| crystal | symmetry | theory | result |
|---|---|---|---|
| V$_{2}$O$_{3}$F$_{3}$ | P1 | r2SCAN+U | Néel temperature 49 K; magnetic transition temperature (MFA) 76 K; Weiss temperature 27 K; magnon bandwidth 63 meV; maximum spin-wave velocity 15 km/s; minimum spin-wave velocity 5.5 km/s |
| CrOSe | C2/m | r²SCAN | Néel temperature 196 K; magnetic transition temperature (MFA) 261 K; Weiss temperature 4.3 K; magnon bandwidth 70 meV; maximum spin-wave velocity 13 km/s; minimum spin-wave velocity 9.0 km/s |
| MoLaO$_{4}$ | Cmcm | r2SCAN+U | Néel temperature 27 K; magnetic transition temperature (MFA) 99 K; Weiss temperature -98 K; magnon bandwidth 51 meV; maximum spin-wave velocity 29 km/s |
| MoLaBa$_{2}$O$_{6}$ | C2/m | r2SCAN+U | Néel temperature 26 K; magnetic transition temperature (MFA) 40 K; Weiss temperature -36 K; magnon bandwidth 23 meV; maximum spin-wave velocity 14 km/s; minimum spin-wave velocity 2.9 km/s |
| SrCoC$_{2}$O$_{6}$ | P-1 | r2SCAN+U | Néel temperature 6.1 K; magnetic transition temperature (MFA) 13 K; Weiss temperature -13 K; magnon bandwidth 2.2 meV; maximum spin-wave velocity 1.5 km/s; minimum spin-wave velocity 0.13 km/s |
| RuCa$_{2}$SbO$_{6}$ | P2$_{1}$/c | r²SCAN | Néel temperature 13 K; magnetic transition temperature (MFA) 17 K; Weiss temperature -16 K; magnon bandwidth 9.8 meV; maximum spin-wave velocity 6.3 km/s; minimum spin-wave velocity 2.8 km/s |
| Ba2BiIrO6 | P-1 | r²SCAN | Néel temperature 46 K; magnetic transition temperature (MFA) 66 K; Weiss temperature 44 K; magnon bandwidth 29 meV; maximum spin-wave velocity 5.8 km/s; minimum spin-wave velocity 1.9 km/s |